At the r2SCAN meta-GGA level, TaNb2AsO10 (Pm) shows a unit cell volume of 186.1 Å³, a number of atoms in the cell of 14 and a volume per atom of 13.29 Å³.
According to r2SCAN+rVV10, the lutetium titanium oxide Lu$_{2}$TiO$_{5}$ (Cmcm) has a unit cell volume of 443.5 Å³, a number of atoms in the cell of 32 and a volume per atom of 13.86 Å³.